First-principles data

formula; symmetry; method; remark; net magnetic moment [μB/formula unit]
Tl2MnVCl6; Fm-3m, cubic; r²SCAN; -; 0.00
La2NiO5; P2_1/m, monoclinic; r2SCAN+U; -; 0.00
NaMnFeF7; C2/c, monoclinic; r2SCAN+U; -; 1.0
La3Bi; Pm-3m, cubic; r²SCAN; -; 0.00
MnGa4; Im-3m, cubic; OFR2; -; 0.00
Na7Fe2O6; P2_1/m, monoclinic; r²SCAN; -; 1.00
SnMoSe5; Pca2_1, orthorhombic; r2SCAN+rVV10; -; 0.00
Sc4As3Se; P-6m2, hexagonal; r²SCAN; -; 0.00
CaMnNiAs2; I-4m2; r²SCAN; -; 3.5
Li7Mn3P5; C2, monoclinic; r²SCAN; -; 13.00
ZnNb4S8; P63mc; r²SCAN; -; 0.00
RbZnVCl6; C2, monoclinic; r2SCAN+U+rVV10; -; 0.00
NdCoIn2; Pmma, orthorhombic; r²SCAN; "4f moments left out; the magnetic order is undecided"; 1.83
ScIrCoSn; F-43m, cubic; GGA-PBEsol; other calculations of this phase find no net moment; 1.02
HfSnN2; R3m, rhombohedral; r²SCAN; -; 0.00
SrB2S4; P2_1/c, monoclinic; r²SCAN; -; 0.00